First-principles data

Compound	Symmetry	Method	Result
ErCuSn	P63/mmc	r2SCAN	Bader partial charge averaged over Er sites 1.57 e; Bader partial charge averaged over Cu sites -0.54 e; Bader partial charge averaged over Sn sites -1.03 e
Cs-Rb-Na-Bi compound CsRbNaBi	P-3m1	r2SCAN+rVV10	Bader partial charge averaged over Cs sites 0.61 e; Bader partial charge averaged over Rb sites 0.67 e; Bader partial charge averaged over Na sites 0.74 e; Bader partial charge averaged over Bi sites -2.02 e
KNbH2Cl8	P-1	r2SCAN+rVV10	Bader partial charge averaged over K sites 0.88 e; Bader partial charge averaged over Nb sites 2.47 e; Bader partial charge averaged over H sites 0.36 e; Bader partial charge averaged over Cl sites -0.51 e
zinc manganese tin oxide (ZnMnSnO4)	P4122	r2SCAN+U	Bader partial charge averaged over Zn sites 1.38 e; Bader partial charge averaged over Mn sites 1.56 e; Bader partial charge averaged over Sn sites 2.35 e; Bader partial charge averaged over O sites -1.32 e